Calculated properties

MnTaO4 (P-1, #2) by r2SCAN+U => Neel temperature 15 K, mean field temperature 61 K, Curie Weiss temperature -57 K, magnon bandwidth 7.1 meV, fastest magnon speed 3.4 km/s, slowest magnon speed 0.65 km/s
Gd3ScO6 (R-3, #148) by r2SCAN => Neel temperature 7.3 K, mean field temperature 14 K, Curie Weiss temperature -19 K, magnon bandwidth 1.1 meV, fastest magnon speed 0.35 km/s, slowest magnon speed 0.22 km/s
Sr3CoON2 (P4/mmm, #123) by r2SCAN => Neel temperature 48 K, mean field temperature 78 K, Curie Weiss temperature -15 K, magnon bandwidth 19 meV, fastest magnon speed 6.9 km/s, slowest magnon speed 3.9 km/s
Ti6MoPd (I4/mmm) by r2SCAN => Neel temperature 380 K, mean field temperature 544 K, magnon bandwidth 130 meV, fastest magnon speed 24 km/s